First-principles data

* Ti₆C (Cmmm, No. 65), cell parameters taken from Ti₆O: MS-PBEl N(E) within ~0.2 eV of EF 0.755 states/eV per atom
* AgIrS2 (P21/m): HSE06 computed band gap 1.81 eV
* wurtzite BeO (P6₃mc, No. 186), S atom occupying an O lattice site: HSE06 (remark: further charges may be stable) zero-phonon line energy E_ZPL for capture of an electron by the defect with charge +1 8.01 eV, reorganisation energy λ for electron capture by a centre of charge +1 1.44 eV, average vibrational quantum for electron capture by a centre of charge +1 94 meV, lower bound on the Huang–Rhys factor S for electron capture in charge state +1 15.4, classical activation energy for non-radiative electron capture by a centre of charge +1 7.48 eV, luminescence band maximum for radiative capture of an electron by the defect with charge +1 6.57 eV
* Na₃LaSm₂Se₆ (C2/m, No. 12): r²SCAN+rVV10 shortest Sm–Se bond length 2.92 Å, shortest La–Se bond length 2.99 Å, shortest Na–Se bond length 2.99 Å